Simulation summary

r2SCAN meta-GGA run on D8₈ Mn₅Si₃ (remark: not an altermagnet) finished: current spin polarization along the optimal direction = 0.00 %, maximal altermagnetic spin-splitting energy = 0.00 eV, mean altermagnetic spin-splitting energy ⟨ΔE⟩ = 0.000 eV
r2SCAN meta-GGA run on Al₄SiGe₃P₄ in Cm, +2% biaxial strain parallel to (001) (remark: doubtful) finished: ⟨ε∞⟩ = 9.750, zero-frequency electronic refractive index (directional average) = 3.123
r2SCAN meta-GGA run on Rh₈Ti in I4/mmm finished: bulk modulus B = 265 GPa
r²SCAN+rVV10 run on ScNaFr₂Br₆ in Fm-3m finished: avg. Bader charge (Fr) = 0.87 e, avg. Bader charge (Na) = 0.87 e, avg. Bader charge (Sc) = 1.93 e, avg. Bader charge (Br) = -0.76 e